First-principles data

rhombohedral Sc₂Rh₃Si [#166] | r2SCAN | energy above hull (E_hull) 49 meV per atom | cohesion energy 5.87 eV/atom | electronic DOS g(EF) 0.61 per eV per atom | bare electronic specific heat coefficient γ 8.58 mJ/(mol K²) | density 7.52 g/cm^3
orthorhombic ScNbP [#62] | r2SCAN | energy above hull (E_hull) 0.0 meV per atom | cohesion energy 5.78 eV/atom | electronic DOS g(EF) 0.42 per eV per atom | bare electronic specific heat coefficient γ 3.00 mJ/(mol K²) | density 5.47 g/cm^3
tetragonal Ca₂Zn [#140] | r2SCAN | energy above hull (E_hull) 14 meV per atom | cohesion energy 2.04 eV/atom | electronic DOS g(EF) 0.78 per eV per atom | bare electronic specific heat coefficient γ 5.49 mJ/(mol K²) | density 2.60 g/cm^3
trigonal Sr₃Ni₂Cu₂Sb₄ [#164] | r2SCAN+rVV10 | energy above hull (E_hull) 86 meV per atom | cohesion energy 3.82 eV/atom | electronic DOS g(EF) 0.49 per eV per atom | bare electronic specific heat coefficient γ 12.6 mJ/(mol K²) | density 6.11 g/cm^3 | formation energy with SOC -0.631 eV/atom
BaCuGa2 [R-3m] | r2SCAN | energy above hull (E_hull) 73 meV per atom | cohesion energy 3.26 eV/atom | electronic DOS g(EF) 0.64 per eV per atom | bare electronic specific heat coefficient γ 6.04 mJ/(mol K²) | density 5.94 g/cm^3
tetragonal LaNiPdSb₂ [#129] | r2SCAN | energy above hull (E_hull) 61 meV per atom | cohesion energy 4.37 eV/atom | electronic DOS g(EF) 0.45 per eV per atom | bare electronic specific heat coefficient γ 5.25 mJ/(mol K²) | density 8.36 g/cm^3 | formation energy with SOC -0.815 eV/atom
orthorhombic La₂Cu₂Ga [#65] | r2SCAN | energy above hull (E_hull) 42 meV per atom | cohesion energy 4.05 eV/atom | electronic DOS g(EF) 0.67 per eV per atom | bare electronic specific heat coefficient γ 7.95 mJ/(mol K²) | density 6.97 g/cm^3
monoclinic Ni₃Ir₇ [#12] | r2SCAN | energy above hull (E_hull) 70 meV per atom | cohesion energy 6.33 eV/atom | electronic DOS g(EF) 0.95 per eV per atom | bare electronic specific heat coefficient γ 22.5 mJ/(mol K²) | density 18.96 g/cm^3 | formation energy with SOC 0.043 eV/atom
orthorhombic Nb₂Co₃Ir₃ [#47] | r2SCAN | energy above hull (E_hull) 43 meV per atom | cohesion energy 6.40 eV/atom | electronic DOS g(EF) 0.56 per eV per atom | bare electronic specific heat coefficient γ 10.56 mJ/(mol K²) | density 14.35 g/cm^3 | formation energy with SOC -0.349 eV/atom
Fe2Sn3 [P-4c2] | r2SCAN | energy above hull (E_hull) 273 meV per atom | cohesion energy 3.55 eV/atom | electronic DOS g(EF) 0.09 per eV per atom | bare electronic specific heat coefficient γ 1.05 mJ/(mol K²) | density 8.16 g/cm^3 | formation energy with SOC 0.275 eV/atom
orthorhombic Nb₂CoB₂ [#71] | r2SCAN | energy above hull (E_hull) 42 meV per atom | cohesion energy 6.63 eV/atom | electronic DOS g(EF) 0.45 per eV per atom | bare electronic specific heat coefficient γ 5.25 mJ/(mol K²) | density 7.99 g/cm^3
antiperovskite Ce₃AlN | r2SCAN | energy above hull (E_hull) 0.0 meV per atom | cohesion energy 4.94 eV/atom | electronic DOS g(EF) 1.15 per eV per atom | bare electronic specific heat coefficient γ 13.60 mJ/(mol K²) | density 6.47 g/cm^3
orthorhombic ZrSb [#63] | r2SCAN | energy above hull (E_hull) 0.0 meV per atom | cohesion energy 4.93 eV/atom | electronic DOS g(EF) 0.63 per eV per atom | bare electronic specific heat coefficient γ 2.96 mJ/(mol K²) | density 7.44 g/cm^3 | formation energy with SOC -0.815 eV/atom
tetragonal Zr₂As [#139] | r2SCAN | energy above hull (E_hull) 43 meV per atom | cohesion energy 5.76 eV/atom | electronic DOS g(EF) 0.61 per eV per atom | bare electronic specific heat coefficient γ 4.32 mJ/(mol K²) | density 7.22 g/cm^3
BaPdCuSi2 [I-4m2] | r2SCAN | energy above hull (E_hull) 119 meV per atom | cohesion energy 4.32 eV/atom | electronic DOS g(EF) 0.51 per eV per atom | bare electronic specific heat coefficient γ 6.05 mJ/(mol K²) | density 6.19 g/cm^3
orthorhombic Ti₃Ni₂Si₃ [#63] | r2SCAN | energy above hull (E_hull) 34 meV per atom | cohesion energy 5.48 eV/atom | electronic DOS g(EF) 0.54 per eV per atom | bare electronic specific heat coefficient γ 10.08 mJ/(mol K²) | density 5.29 g/cm^3
Y3NiIr [C2/m] | r2SCAN | energy above hull (E_hull) 32 meV per atom | cohesion energy 5.40 eV/atom | electronic DOS g(EF) 0.81 per eV per atom | bare electronic specific heat coefficient γ 9.50 mJ/(mol K²) | density 7.44 g/cm^3 | formation energy with SOC -0.569 eV/atom
monoclinic Rb₂Pa₂UTe₆ [#12] | r2SCAN+rVV10 | energy above hull (E_hull) 30 meV per atom | cohesion energy 4.45 eV/atom | electronic DOS g(EF) 0.41 per eV per atom | bare electronic specific heat coefficient γ 10.6 mJ/(mol K²) | density 6.15 g/cm^3 | formation energy with SOC -1.130 eV/atom
tetragonal Ta₈Pt [#139] | r2SCAN | energy above hull (E_hull) 14 meV per atom | cohesion energy 7.92 eV/atom | electronic DOS g(EF) 0.65 per eV per atom | bare electronic specific heat coefficient γ 13.86 mJ/(mol K²) | density 17.22 g/cm^3 | formation energy with SOC -0.218 eV/atom
La3Ga2Al9 [Immm] | r2SCAN | energy above hull (E_hull) 48 meV per atom | cohesion energy 3.98 eV/atom | electronic DOS g(EF) 0.27 per eV per atom | bare electronic specific heat coefficient γ 8.8 mJ/(mol K²) | density 4.52 g/cm^3
monoclinic Ti₄Rh₂Pd₃ [#12] | r2SCAN | energy above hull (E_hull) 66 meV per atom | cohesion energy 5.30 eV/atom | electronic DOS g(EF) 0.79 per eV per atom | bare electronic specific heat coefficient γ 16.83 mJ/(mol K²) | density 8.77 g/cm^3
rhombohedral TiNbC₂ [#166] | r2SCAN | energy above hull (E_hull) 7 meV per atom | cohesion energy 7.43 eV/atom | electronic DOS g(EF) 0.30 per eV per atom | bare electronic specific heat coefficient γ 2.84 mJ/(mol K²) | density 6.39 g/cm^3
cubic TiSb (titanium monoantimonide) [#198] | r2SCAN | energy above hull (E_hull) 34 meV per atom | cohesion energy 4.15 eV/atom | electronic DOS g(EF) 0.53 per eV per atom | bare electronic specific heat coefficient γ 2.50 mJ/(mol K²) | density 7.18 g/cm^3 | formation energy with SOC -0.531 eV/atom [expt.: TiSb (P63/mmc): formation enthalpy = -140.6 kJ/mol (combustion calorimetry)]
monoclinic La₃PtGe₃ [#12] | r2SCAN | energy above hull (E_hull) 14 meV per atom | cohesion energy 5.21 eV/atom | electronic DOS g(EF) 0.32 per eV per atom | bare electronic specific heat coefficient γ 5.32 mJ/(mol K²) | density 7.78 g/cm^3 | formation energy with SOC -1.046 eV/atom